Formula  Symmetry  Functional  Remark  Result
CdMnSn  P4/nmm  TASK  not the ground state  net moment 0.00 μB/formula unit
La2ScZrO  P4/mmm  r2SCAN meta-GGA  -  total spin moment 0.00 μB/formula unit
MgNi6Ga  P4/mmm  DFT (PBEsol)  -  net moment 2.03 μB/formula unit
MnAl4  I4/m  PBEsol+SOC  other calculations of this phase find no net moment  magnetic moment per formula unit 1.32 μB
Ti16AlSi31  C2  r2SCAN meta-GGA  -  net magnetic moment 0.00 μB per formula unit
HfZrVTe6  Cm  r2SCAN+rVV10  another spin order may be lower  net moment 1.80 μB/formula unit
KCuSeF  P4/nmm  r2SCAN meta-GGA  -  total spin moment per formula unit 0.00 μB
ThTeF2  Cmcm  r2SCAN+D4  -  magnetic moment per formula unit 0.00 μB
Na3YCl6  P-31c  r2SCAN+rVV10  -  magnetic moment 0.00 μB per formula unit
Zr4Cu3As8  P-4m2  r2SCAN meta-GGA  -  magnetic moment 0.00 μB/formula unit
Ni2AuZn  P4/mmm  MVS  -  magnetic moment 0.68 μB per formula unit
LiSc2Ir  P4/mmm  r2SCAN meta-GGA  -  magnetic moment 0.00 μB per formula unit
ScCrC2  P63/mmc  r2SCAN meta-GGA  -  M_tot per f.u. 0.00 μ_B
ThHfN2  R-3m  r2SCAN meta-GGA  -  magnetic moment 0.00 μB/formula unit
TbCdAs  P-6m2  DFT (PBEsol)  another spin order may be lower  total magnetic moment 5.85 μB per formula unit
NiSbO2  C222_1  TM  other calculations of this phase find no net moment  net moment 1.05 μB/formula unit
CdCrSi4O10  P4/ncc  HSE06 hybrid DFT  another spin order may be lower  total spin moment 4.0 μB/formula unit
GdY2Sc3O6(O2)3  Cm  r2SCAN meta-GGA  the magnetic order is undecided  net moment per formula unit 7.00 μB
CuNiO2  C2/m  DFT (PBEsol)  doubtful: it relaxed to a cell whose proportions differ from the given one's by over 8%; other calculations of this phase find no net moment  total spin moment per formula unit 0.97 μB
CrNiRh  Imm2  r2SCAN meta-GGA  -  net moment 0.00 μB/formula unit
Nd2Zr3N3  P4/n  r2SCAN meta-GGA  4f moments left out  total spin moment 0.00 μB per formula unit
BiMnSe3  C2/m  r2SCAN meta-GGA  -  magnetic moment 0.00 μB/formula unit
VNi3Pt3  P63/m  r2SCAN meta-GGA  -  total magnetic moment 2.00 μB per formula unit
Gd2MgNiO6  P21/c  r2SCAN meta-GGA  -  magnetic moment 0.00 μB/formula unit